At the DFT (r2SCAN) level, AlSc2Zn3 [Fmmm, #69] shows a states at the Fermi level of 0.53 per eV per atom. According to DFT (r2SCAN), AlSc2Y6 [P4_2/mnm, #136] has a states at the Fermi level of 1.00 per eV per atom. According to DFT (r2SCAN), CdNi [Fd-3m, #227] has a states at the Fermi level of 0.60 per eV per atom. At the r²SCAN+rVV10 level, RhS4 [P2_1/c, #14] shows a states at the Fermi level of 0.57 per eV per atom.